Simulation summary

r2SCAN predicts that Li4S3OH4 (Pm) has a conventional cell volume (12 atoms) of 160.9 Å³.
r2SCAN gives Rb2Pd3F12 (P-4, No. 81) a unit cell volume (17 atoms) of 280.7 Å³.
vdW-DF-C09 gives MnRh2Lu (Fm-3m, No. 225) a unit-cell volume (Z = 4) of 252.8 Å³.
PBEsol predicts that low clinoenstatite MgSiO3 has a volume of the conventional unit cell (Z = 8) of 417.8 Å³.
MACE-MPA-0 (machine-learned potential) gives Al2BN2Sb (P3m1, No. 156) a unit cell volume (Z = 2) of 158.4 Å³ and a volume per atom of 13.20 Å³.
r2SCAN gives LiCuH (P4/mmm, No. 123) a cell volume V (3 atoms) of 27.93 Å³.
optPBE-vdW predicts that Ta2Mo2CN (Pm, No. 6) has a unit cell volume (Z = 1) of 79.60 Å³.
PET-OMAD-S (machine-learned potential) gives K3NaAg8S6 (Cm, No. 8) a cell volume (36 atoms) of 775.7 Å³ and a volume per atom of 21.55 Å³.